Simulation summary

LaPdCrO6 (P-31c, #163)
functional: r²SCAN + SOC
net spin magnetization: 0.10 T

HfZrCo2 (Cmcm, #63)
functional: r²SCAN
magnetization M: 0.5 μ_B/atom

Rb2TlNp2O7 (P-1, #2)
functional: r²SCAN+U
average Rb Bader charge: 0.86 e
average Tl Bader charge: 0.76 e
average Np Bader charge: 2.75 e
average O Bader charge: -1.14 e

Zr2PtS2Se4 (P3m1, #156)
functional: rVV10
D_calc: 5.906 g cm⁻³
avg. NN distance rNN: 2.615 Å
a-axis lattice constant: 3.756 Å
lattice constant c: 17.43 Å
mean distance between the zirconium site and the 6 closest atoms: 2.685 Å

BaMg2Cu (Cmcm, #63)
functional: r²SCAN
single-crystal elastic constant C11: 49.1 GPa
single-crystal elastic constant C12: 20.9 GPa
single-crystal elastic constant C13: 27.2 GPa
single-crystal elastic constant C22: 29.2 GPa
single-crystal elastic constant C23: 15.9 GPa
single-crystal elastic constant C33: 55.5 GPa

BaAg4In2Al (R-3m)
functional: r²SCAN
remark: metallic, and in good metals electrons carry most of the heat
B/G ratio: 3.67
longitudinal elastic wave velocity (vl): 3.18 km/s
transverse sound velocity: 1.42 km/s
average sound velocity: 1.61 km/s
T_Debye: 167 K
minimum lattice thermal conductivity: 0.41 W/m-K

Ba2Tb2Cu2Ti2O11 (P4/mmm)
functional: r²SCAN
remark: 4f levels left out
convex hull distance ΔE_hull: 38 meV atom⁻¹
D_calc: 6.99 g cm⁻³
total magnetization excluding 4f moments: 0.00 μB per formula unit

Si2(CN2)N2 (Aea2), Al on Si's site, in equilibrium with the phases into which the crystal would decompose
functional: r²SCAN with HSE06 band edges
remark: further charges may be stable
E_form (EF at midgap): -0.13 eV